MoFe4Pt5 [P4/mmm] by r2SCAN → conventional cell volume 141.6 Å³, number of formula units Z 1, volume per atom 14.16 Å³
Ti4VSi3 [I4/mcm] by r2SCAN → cell volume 469.1 Å³, number of atoms in the cell 32
TaNb3P2N2 [Pm] by r2SCAN → cell volume 108.3 Å³, number of formula units Z 1
K2SeO3 [P-3m1] by OFR2 → unit cell volume (Z = 2) 225.2 Å³, volume per atom 18.77 Å³
SrGeO3 [P212121] by r2SCAN → unit cell volume 299.8 Å³, number of formula units Z 4
B2 RuZr [Pm-3m] by WC → cell volume (Z = 1) 33.93 Å³
PtGeS [P21/m] by r2SCAN → cell volume V 115.3 Å³, number of atoms in the cell 6
In2GaAl3P6 [P31m] by GFN1-xTB (tight binding) → conventional cell volume (12 atoms) 276.6 Å³
Sn2Ge3O8 [R-3m] by r2SCAN → cell volume V (hexagonal axes) 611.1 Å³, number of formula units Z 3, volume per atom 15.67 Å³
cobalt triantimonide skutterudite by revPBE+D3 → cell volume V (32 atoms) 717.1 Å³
Pb2ZrTiO6 (lead zirconate titanate 50/50) [P4/mmm] by PBEsol → cell volume V 131.9 Å³, number of atoms in the cell 10
BaZn2Bi2 [I4/mmm] by PBEsol → conventional cell volume (Z = 2) 273.8 Å³, volume per atom 27.38 Å³
Ni3InAs [P-6m2] by r2SCAN → volume of the unit cell (Z = 1) 70.30 Å³, volume per atom 14.06 Å³
Ba8Pd3Pt2 [C2/m] by r2SCAN → volume of the conventional unit cell (26 atoms) 1089 Å³, volume per atom 41.88 Å³
Cs2NaNi3RhTe6 [R-3m] by r2SCAN+rVV10 → volume of the conventional unit cell (hexagonal axes, Z = 3) 1116 Å³
Au4Si [P4/nmm] by MACE-MPA-0 (machine-learned potential) → unit cell volume (10 atoms) 183.1 Å³, volume per atom 18.31 Å³